DFT results

compound; symmetry; system; functional; remark; formation energy for E_F in the middle of the band gap [eV]
AgCd2InS4; I-42m; Ag on Cd's site, in the growth that favours it most; r2SCAN+rVV10 with HSE06 band edges; -; 0.51
orthorhombic BiTaO4; -; antisite Bi on the Ta sublattice (Bi_{Ta}), at the chemical potential limit most favorable to the defect; r2SCAN with HSE06 band edges; further charges may be stable; 1.20
Zn2GeSiN4; P21; N-site vacancy (V_{N}), 2a position, fractional coordinates 0.44, 0.87, 0.39, equilibrated with the crystal's decomposition phases; r2SCAN with HSE06 band edges; further charges may be stable; 1.67
AgCu2PS4; I-42m; Cu-site vacancy (V_{Cu}), at the chemical potential limit most favorable to the defect; r2SCAN with HSE06 band edges; -; -0.60
MgCd2Se2S; Cmc21; Se-site vacancy (V_{Se}), at the chemical potential limit most favorable to the defect; r2SCAN+rVV10 with HSE06 band edges; -; 1.60
wurtzite MgSe; P63mc; Se-site vacancy (V_{Se}), at the chemical potential limit most favorable to the defect; r2SCAN+rVV10 with HSE06 band edges; further charges may be stable; 1.30
CuP2Se; Pbca; substitutional Br on the Se site (Br_{Se}), at the chemical potential limit most favorable to the defect; r2SCAN+rVV10 with HSE06 band edges; further charges may be stable; 1.34
Cu2MgSiSeS3; Cm; substitutional F on the Se site (F_{Se}), at the chemical potential limit most favorable to the defect; r2SCAN with HSE06 band edges; -; 2.22
BaY4Si5O17; P21/m; Mg on Y's site, site 4f at 0.35 0.66 0.02, in the growth that favours it most; r2SCAN with HSE06 band edges; -; 0.03
SrAl2S4; Fddd; Sr-site vacancy (V_{Sr}), Wyckoff site 8b, x = 0.12, y = 0.12, z = 0.62, growth conditions minimizing the defect formation energy; r2SCAN with HSE06 band edges; further charges may be stable; 0.30
Cu2CdSiTeSe3; Cm; Se-site vacancy (V_{Se}), 2a site (0.89, 0, 0.74), most favorable growth conditions for the defect; r2SCAN with HSE06 band edges; -; 1.79
Ba3Sc4O9; R-3m; substitutional Fe on the Sc site (Fe_{Sc}), growth environment most conducive to this defect, lattice site 6c (0, 0, 0.28); r2SCAN with HSE06 band edges; further charges may be stable; 0.56
CdZnS2; Pna21; substitutional Li on the Zn site (Li_{Zn}), at the chemical potential limit most favorable to the defect; r2SCAN with HSE06 band edges; further charges may be stable; 0.18
Sr4Cu2O7; P21/c; interstitial Cu, in equilibrium with the phases into which the crystal would decompose; r2SCAN with HSE06 band edges; further charges may be stable; 2.03
MgZrN2; I41/amd; Al on Mg's site, in the growth that favours it most; r2SCAN with HSE06 band edges; -; 0.24
MgTa2Ir3Sb3; Cc; Sb-site vacancy (V_{Sb}), 4a site (0.24, 0.08, 0.76), most favorable growth conditions for the defect; r2SCAN with HSE06 band edges; further charges may be stable; 4.06